Task: estimate the EAM (force field) result for Ni3PtCo (I4mm).
Answer: unit cell volume (10 atoms) 115.6 Å³ and volume per atom 11.56 Å³

Q: What does r2SCAN give for TiCu4S4 (I-42m)?
A: The unit cell volume (18 atoms) is 309.2 Å³ and the volume per atom is 17.18 Å³.

Task: estimate the r2SCAN result for Pd4Rb7O8 (C2/m).
Answer: unit cell volume (38 atoms) 731.9 Å³

Task: estimate the PET-OMat-S (machine-learned potential) result for Ga4AsPSb2 (I-4).
Answer: unit cell volume 413.9 Å³ and number of formula units Z 2

Q: What does SevenNet-l3i5 (machine-learned potential) give for AgNaO (F-43m)?
A: The unit cell volume (12 atoms) is 185.8 Å³.

Task: estimate the HSE06 result for CuMnSr4O6 (C2/m).
Answer: unit cell volume 360.8 Å³ and number of atoms in the cell 24

Q: What does r2SCAN give for Bi2Ga4O9 (P21212)?
A: The unit cell volume (Z = 2) is 392.1 Å³.

Task: estimate the MACE-MPA-0 (machine-learned potential) result for AuCs5O2Te (P4/mmm).
Answer: unit cell volume 363.7 Å³, number of formula units Z 1 and volume per atom 40.41 Å³